Calculated properties

crystal, space group, theory, result
Cs2CuPS4, "Fddd, no. 70", r²SCAN+rVV10, electron effective mass along b 0.73 m₀; effective mass of electrons along the crystallographic c axis 0.83 m₀; electron effective mass along a 0.99 m₀
C13H14N2O2, "P-1, no. 2", r²SCAN+rVV10, effective mass of electrons at an angle of 2° to the crystallographic a axis 1.1 m₀; electron effective mass m_e* (13° off the b-axis) 26 m₀
Cu2ScCrO4, "P-3m1, no. 164", r²SCAN+U, electron effective mass in the ab plane 0.95 m₀; effective mass of electrons along the crystallographic c axis 1.5 m₀
NaHgNpCl6, P312, r²SCAN+rVV10, electron effective mass in the ab plane 1.7 m₀; effective mass of electrons along the crystallographic c axis 0.82 m₀